Calculated properties

[HSE06+D3] SnHgS3 in No. 11: net moment = 0.00 μB/atom
[r2SCAN+rVV10] TiCrTe4 in No. 10: states at the Fermi level per eV per atom of its element (Cr 3d) = 0.22, states at the Fermi level per eV per atom of its element (Ti 3d) = 0.39, states at the Fermi level per eV per atom of its element (Te 5s) = 0.005, states at the Fermi level per eV per atom of its element (Te 5p) = 0.34
[r2SCAN+rVV10] C16H10 in No. 14: hole mass (along a) = 0.83 m_e, hole mass (along b) = 0.88 m_e
[HSE] HfMnF6 in No. 148: lowest optical phonon at the zone centre (negative if imaginary) = 27.43 cm⁻¹
[r2SCAN with HSE06 band edges] β-Si3N4, Si on the N site, 2c position, (x, y, z) = (1/3, 2/3, 0.25) (remark: further charges may be stable): emission width at 300 K (hole capture at charge -1) = 0.61 eV
[r2SCAN+SOC] Ir3Ru in No. 221: volume = 14.0 Å³/atom
[r²SCAN] La8AuGa2 in C2/m: electrons per atom (filled shells, La 5d) = 2.3, band centre from the Fermi level (filled shells, La 5d) = -1.24 eV, electrons per atom (filled shells, La 4f) = 0.1, band centre from the Fermi level (filled shells, La 4f) = -0.89 eV, electrons per atom (filled shells, Au 5d) = 9.5, band centre from the Fermi level (filled shells, Au 5d) = -5.16 eV
[r2SCAN+rVV10 shifted to the HSE06 gap] C24H18Cl2N4O2 in P-1: refractive index at long wavelengths = 2.11, electronic permittivity = 4.44, refractive index at 589 nm = 2.66, birefringence at long wavelengths = 0.973, birefringence at 589 nm = 2.081, onset of direct absorption at 1 per μm = 1.97 eV